- AgCu2Ir in P4/mmm, P = 10 GPa: HSE06 hybrid DFT frequency of the lowest Γ-point optical mode (negative values denote imaginary frequencies) 97.22 cm-1
- P31c Si3N4(10-10) with a R-3m Bi2GeTe4(0001) overlayer: r2SCAN+rVV10 work of interfacial separation 0.774 J/m2, minimum distance across the interface d_min 2.14 Å, potential step due to the interface dipole -0.114 eV
- NiPt2Se6 in C2/m, electrons: r2SCAN+SOC (remark: The undoped crystal's own electrons and holes change the coefficient by 10 μV/K or more up to 10²⁰ per cm³ at 300 K, up to 10²¹ at 600 K and up to 10²¹ at 900 K, and the second set's often at heavier doping and lower temperature too. Those values hang on the overlap, and on giving electrons and holes the same relaxation time. r2SCAN can close a real gap. HSE06 gives these bands a gap of 0.11 eV) maximum S²σ/τ at 300 K 21 ×10¹⁰ W/(m K² s), maximum S²σ/τ at 600 K 39 ×10¹⁰ W/(m K² s), maximum S²σ/τ at 900 K 40 ×10¹⁰ W/(m K² s)
- C4Ge7Sn in P3m1, +1% uniaxial deformation along [11-20], cell otherwise fixed: DFT (PBEsol) density of states within about 0.4 eV of the Fermi energy 0.169 states/eV per atom, strain energy Es 0.986 meV/atom, uniaxial stress (tension positive) 1.951 GPa
- C16H11ClO2 in P-1: r2SCAN+rVV10 average Bader volume of C 10.0 Å3, average Bader volume of H 6.4 Å3, average Bader volume of O 15.2 Å3, average Bader volume of Cl 30.4 Å3
- K2Np3O12Pt in R-3m: r2SCAN+U unsigned on-site spin magnetic moment (Np, w/ SOC) 0.96 μ_B, total spin moment (SOC included) 0.95 μB per formula unit
- FrCs4HBr4 in I4/m: r2SCAN meta-GGA ΔHf -1.72 eV per atom
- Al5MgPt2 in Immm: r2SCAN meta-GGA ρλ along the worst axis 17.3 ×10⁻¹⁶ Ω m²
- AlRh4Zn2Zr in P4/mmm: r2SCAN meta-GGA ρ(300 K) 8.7 μΩ cm
- C10H12CdN4O4 in P-1: r2SCAN+rVV10 average electron effective mass 4.20 m0
- DyInPt in P-62m: r2SCAN meta-GGA (remark: 4f moments left out) net magnetic moment μ 0.00 μB/atom
- AgSc5 in P4/mmm: r2SCAN meta-GGA Ag magnetic moment 0.04 μ_B
- N2NbO2Ta in C2/m, evaluated at temperature T = 600 K: r2SCAN meta-GGA κL,a 3.4 W/m·K, lattice thermal conductivity along [010] 5.9 W/m·K, κL along c 3.2 W/m·K
- YZr3Fe8 in R3m: r2SCAN meta-GGA plasma frequency ωp 3.12 eV, rms band velocity at the Fermi level 3.33 ×10⁵ m/s, ρ0λ product 17.6 ×10⁻¹⁶ Ω m², lowest free-carrier plasma energy 3.06 eV, Drude plasma energy (maximum over directions) 3.14 eV, figure of merit ρλ along the optimal transport axis 17.3 ×10⁻¹⁶ Ω m²
- FeMn3N3 in P6_3/mmc: r2SCAN meta-GGA Vzz(Mn) -5.03 ×10²¹ V/m², ηQ(Mn) 0.84, unsigned quadrupole coupling constant (QCC) of Mn 40.2 MHz, max. NQR freq. (Mn) 10.9 MHz, Vzz(Fe) 5.53 ×10²¹ V/m², ηQ(Fe) 0.00
- Cu2CoAl4 in P4/mmm: MACE-MPA-0 (machine-learned potential) C44 69.55 GPa, Poisson's ratio from the Hill-averaged bulk and shear moduli 0.314, polycrystalline longitudinal elastic wave velocity vl 6.390 km/s, polycrystalline transverse sound velocity 3.328 km/s, Debye temperature (elastic) 461.3 K
- Pd3Rb2Se4 in Fmmm: SevenNet-l3i5 (machine-learned potential) (remark: without LO-TO splitting) highest-frequency Γ mode without LO–TO splitting 211 cm-1
- AsBa2KO in P4/mmm: r2SCAN+rVV10 cell volume per atom 28.3 Å³ per atom
- GeTmZn in P6_3/mmc: r2SCAN meta-GGA plasma energy ħω_p (r2SCAN) 2.79 eV, r2SCAN square-wire resistivity ρ (w = 8 nm, T = 300 K) 53.7 μΩ cm, phonon-limited resistivity at 77 K from the Ziman formula (r2SCAN) 4.64 μΩ cm, Drude relaxation time at 300 K (r2SCAN) 23.6 fs, relative temperature coefficient of the electron-phonon resistivity, d(ln ρ)/dT, at 300 K 0.355 % per K, ratio of the largest to the smallest principal resistivity calculated with r2SCAN 2.21
- Co2Fe3IrRh2 in Fmmm: DFT-LDA density of states within about 0.2 eV of the Fermi energy 1.440 states/eV per atom, degree of spin polarisation around EF 22.94 %, largest atomic spin magnetic moment 2.516 μ_B
- KO8Se2Tb in P-3: r2SCAN meta-GGA energy offset between the first and second valence bands 0.00 eV
- (01-1)-oriented Br3F13Sr2 surface in P-1: r2SCAN meta-GGA γ_surf 0.20 J/m2
- Cs2Cu2MgZnTe4 in C222: HSEsol cell volume per atom 29.9 Å³ per atom
- Sr2InSbO6 in P21/c, at 300 K: r2SCAN meta-GGA heat-carrier mean free path (median) 26 nm, median vg (heat carriers) 3.1 km/s, τ_median of heat-conducting phonons 8.5 ps
- MgCoGaO4 in P4122, at 600 K: r2SCAN+U cubic-to-harmonic force ratio in percent at classical thermal displacements 20, percentage contribution of four-phonon processes to the scattering of heat-carrying phonons 5, Wigner coherence term as a percentage of total κL 4
- Cl8Fe2Li3 in C2/m: r2SCAN meta-GGA avg. spin mag. moment per Fe (own + induced) 4.49 μ_B
- In6IrO12 in R-3: r2SCAN meta-GGA ΔE_hull 22 meV/atom, atomisation energy per atom 4.52 eV per atom, mass density 7.66 g cm⁻³, ΔEf with SOC -1.593 eV per atom
- Ca-terminated CaZrO3(010) (orthorhombic perovskite type)/Ru(0001) interface: r2SCAN+rVV10 (remark: this method failed a lab check: a work of adhesion's change between two substrates) work of separation (WoS) 1.20 J/m2, metal–substrate work of adhesion Wa (not exceeding 2σ_metal) 1.20 J/m2, Young's contact angle 129 deg
- Ga2O8V3 in C2/c: r2SCAN+U DOS effective mass md* of the conduction band 4.3 m0, conduction band effective density of states Nc at 300 K 2.2e+20 per cm³, energy separation to the next conduction band of the same spin 0.03 eV, energy of the opposite-spin conduction band minimum above the CBM 0.75 eV, mh* 3.6 m0, hole DOS effective mass 2.3 m0
- PdRb2S4W in Fddd: r2SCAN+rVV10 average Bader volume of Rb 28.4 Å3, average Bader volume of Pd 21.0 Å3, average Bader volume of W 14.9 Å3, average Bader volume of S 31.0 Å3
- HfTaN in P4/nmm, (100) surface, ending in half a plane of HfTaN over HfTaN: r2SCAN meta-GGA isotropic surface stress f (tensile positive) 2.9 N/m
- Al5GaMn4 in C2/m: r2SCAN meta-GGA net magnetic moment μ 1.15 μB/atom